Simulation summary

Fm-3m Na2S(111) on P63mc CdS(10-10); r²SCAN+rVV10; work of separation: 0.51 J/m²; shortest distance across: 2.65 Å; interface dipole: -2.57 eV
trigonal discandium carbide (01-11)/rhombohedral copper indium oxide (01-12) interface; r²SCAN+rVV10 (remark: this method failed a lab check: work of separation); work of separation: 5.41 J/m²
cotunnite-type barium hydride (011)/rhombohedral Ba3As2O8(01-15) interface; r²SCAN+rVV10; work of separation: 0.86 J/m²; shortest distance across: 2.52 Å; interface dipole: 0.03 eV
C2/c Bi2Ti4O11(100) on R-3m SnSb2Te4(0001); r²SCAN+rVV10; work of separation: 0.17 J/m²; shortest distance across: 3.09 Å; interface dipole: 0.08 eV
cubic strontium fluoride (110)/monoclinic barium dititanate (10-1) interface; r²SCAN+rVV10; work of separation: 1.11 J/m²; shortest distance across: 2.06 Å; interface dipole: -1.56 eV
rhombohedral thallium bismuth telluride (10-14)/cubic potassium hexachloropalladate(IV) (110) interface; r²SCAN+rVV10; work of separation: 0.27 J/m²; shortest distance across: 2.91 Å; interface dipole: -1.42 eV
Pnma SrHfO3(010) on C2/m Al2O3(100); r²SCAN+rVV10; work of separation: 2.13 J/m²; shortest distance across: 1.92 Å; interface dipole: -1.07 eV
P63/mmc MgMoN2(0001) on P63/mmc MoSe2(0001); r²SCAN+rVV10; work of separation: 0.95 J/m²; shortest distance across: 2.71 Å; interface dipole: -1.13 eV
orthorhombic zinc germanium nitride (100)/orthorhombic ScAlN2(010) [wurtzite (10-10)] interface; r²SCAN+rVV10; work of separation: 3.83 J/m²; shortest distance across: 1.92 Å; interface dipole: 2.74 eV
cubic barium oxide (100)/monoclinic aluminum niobate (001) interface; r²SCAN+rVV10; work of separation: 0.903 J/m²; shortest distance across: 1.85 Å; interface dipole: -2.24 eV
cubic zinc sulfide (110)/chalcopyrite magnesium germanium arsenide (100) interface; r²SCAN+rVV10; work of separation: 0.533 J/m²; shortest distance across: 2.27 Å; interface dipole: 0.135 eV
tetragonal Ti5Si4(100)/rhombohedral NaErS2(0001) interface; r²SCAN+rVV10 (remark: this method failed a lab check: work of separation); work of separation: 0.796 J/m²